Calculated properties

Zr2NbN (P63/mmc, no. 194)
functional: DFT-PBEsol
unit cell volume (8 atoms): 131.1 Å³
volume per atom: 16.39 Å³

ZrOS (P-4m2)
functional: MACE-MPA-0 (machine-learned potential)
unit cell volume: 114.9 Å³
number of formula units Z: 2

Ru2RhAgAl4 (R-3m, no. 166)
functional: DFT (LDA)
unit cell volume (hexagonal axes): 320.9 Å³
number of formula units Z: 3
volume per atom: 13.37 Å³

VOF2 (Pmma, no. 51)
functional: r²SCAN+U+rVV10
unit cell volume (Z = 2): 105.0 Å³
volume per atom: 13.13 Å³

Ti6RuPb2 (P-62m)
functional: DFT-r2SCAN
unit cell volume: 166.5 Å³
number of formula units Z: 1
volume per atom: 18.50 Å³

LiGaCl3 (Pnma, no. 62)
functional: DFT-r2SCAN
unit cell volume (40 atoms): 902.4 Å³
volume per atom: 22.56 Å³

SnSi5C3Ge3 (Cm, no. 8)
functional: GFN1-xTB (tight binding)
unit cell volume: 391.0 Å³
number of formula units Z: 2
volume per atom: 16.29 Å³

Na2NiSi11 (P42/mmc, no. 131)
functional: DFT-HSE06
unit cell volume (56 atoms): 1063 Å³
volume per atom: 18.98 Å³

ZrTi3O8 (P1, no. 1)
functional: DFT (LDA)
unit cell volume: 141.0 Å³
number of formula units Z: 1
volume per atom: 11.75 Å³

Nb2SnS (Imm2, no. 44)
functional: DFT-PBE
unit cell volume: 150.8 Å³
number of formula units Z: 2

MnCoGe2 (P21, no. 4)
functional: DFT-r2SCAN
unit cell volume: 104.1 Å³
number of atoms in the cell: 8
volume per atom: 13.01 Å³

Mg2HfTiN4 (C2)
functional: r²SCAN+rVV10
unit cell volume: 168.0 Å³
number of atoms in the cell: 16

ScMoCr4 (F-43m, no. 216)
functional: DFT-HSE06
unit cell volume (Z = 4): 320.8 Å³

gamma-Ti3O5 (C2/c, no. 15)
functional: MACE-MPA-0 (machine-learned potential)
unit cell volume: 347.1 Å³
number of atoms in the cell: 32
volume per atom: 10.85 Å³

YGaH6 (R-3m, no. 166)
functional: DFT (LDA)
unit cell volume (hexagonal axes, 24 atoms): 191.0 Å³
volume per atom: 7.957 Å³

Li3Ca3Cu2P2 (R3m, no. 160)
functional: DFT-PBE
unit cell volume (hexagonal axes): 590.7 Å³
number of atoms in the cell: 30

FePt2Ni (P4/mmm, no. 123)
functional: PET-OMat-S (machine-learned potential)
unit cell volume: 54.55 Å³
number of formula units Z: 1

Ag4AuSn (C2, no. 5)
functional: DFT-PBEsol
unit cell volume (Z = 2): 211.3 Å³

Cd3HgS2Se2 (R3m, no. 160)
functional: DFT-r2SCAN
unit cell volume (hexagonal axes): 653.8 Å³
number of atoms in the cell: 24
volume per atom: 27.24 Å³

CaB4O7 (R-3, no. 148)
functional: r²SCAN+rVV10
unit cell volume (hexagonal axes, 36 atoms): 363.2 Å³
volume per atom: 10.09 Å³

VIrCoGa (F-43m, no. 216)
functional: SevenNet-l3i5 (machine-learned potential)
unit cell volume: 211.4 Å³
number of formula units Z: 4

TaTiW2 (Pm-3m)
functional: DFT-r2SCAN
unit cell volume: 262.8 Å³
number of formula units Z: 4

NaMg2InSe4 (Ama2, no. 40)
functional: PET-MAD-S 1.6+D3(BJ) (machine-learned potential)
unit cell volume: 886.8 Å³
number of atoms in the cell: 32

SrGa2P2 (P63/mmc, no. 194)
functional: PET-OMAD-S (machine-learned potential)
unit cell volume (Z = 2): 218.5 Å³